We ran r2SCAN meta-GGA on hexagonal rubidium strontium bismuth oxide (RbSrBiO3) [P63, No. 173] and found that its Debye sound velocity is 2.28 km/s, its highest acoustic velocity v_max over all propagation directions is 4.40 km/s, its slowest speed of sound in any crystal direction is 1.55 km/s, its polycrystalline acoustic impedance is 21.6 MRayl and its Cahill minimum thermal conductivity κ_min at 300 K is 0.56 W m-1 K-1.
When Ti2CF2 MXene is calculated with r2SCAN+rVV10 (remark: metallic, and in good metals electrons carry most of the heat), the Debye sound velocity is 3.65 km/s, the highest acoustic velocity v_max over all propagation directions is 8.13 km/s, the slowest speed of sound in any crystal direction is 2.70 km/s, the polycrystalline acoustic impedance is 26.3 MRayl and the Cahill minimum thermal conductivity κ_min at 300 K is 1.23 W m-1 K-1.